When VBiAl2O6 [R3, No. 146] is calculated with DFT-LDA (remark: another spin order may be lower), the magnetic moment per formula unit is 2.0 μB. When VW3Se5S3 [R3m, No. 160] is calculated with r2SCAN+rVV10, the total magnetization is 0.53 μB per formula unit. When Zr2MoPd [Fm-3m, No. 225] is calculated with r2SCAN meta-GGA, the net magnetic moment is 0.00 μB per formula unit. When Fe3CoPd8 [P2/m, No. 10] is calculated with GGA-PBEsol (remark: another spin order may be lower), the total magnetic moment is 14.00 μB/formula unit. We ran r2SCAN meta-GGA on Cs4P2O7 [Amm2] and found that its magnetic moment per formula unit is 0.00 μB. When Fr2CuF5 [P4/mmm, No. 123] is calculated with MVS (remark: another spin order may be lower), the net moment is 1.79 μB/formula unit. When RhCo5 [P4/mmm] is calculated with TM (remark: another spin order may be lower), the net magnetic moment per f.u. is 9.52 Bohr magnetons. We ran r2SCAN meta-GGA on CeRh2 [Fd-3m, No. 227] and found that its net moment per formula unit is 0.8 μB. When LiCaGaF6 [P-31c] is calculated with r2SCAN meta-GGA, the magnetic moment is 0.00 μB/formula unit. When BaMnAs [P4/nmm, No. 129] is calculated with r2SCAN meta-GGA, the total magnetic moment per formula unit is 0.00 μB. We ran GGA-PBEsol on Na6Mn2C2AsPO14 [Pm, No. 6] (remark: another spin order may be lower) and found that its magnetic moment per formula unit is 10.00 μB. We ran HSE06 hybrid DFT on Cs4Fe2O3Te2 [P-3m1, No. 164] and found that its net moment is 0.00 μB/formula unit. We ran r2SCAN meta-GGA on ScZr3Co2 [Fd-3m, No. 227] and found that its total spin moment is 0.00 μB/formula unit. When CsIrO4 [Pbcm, No. 57] is calculated with r2SCAN meta-GGA, the total magnetization is 0.00 μB per formula unit. We ran r2SCAN meta-GGA on magnesium tungstate (MgWO4) [Cmmm, No. 65] and found that its total magnetic moment is 0.00 μB/formula unit. We ran r2SCAN meta-GGA on LiCa2RuO6 [P21/c, No. 14] and found that its magnetic moment per formula unit is 1.0 μB.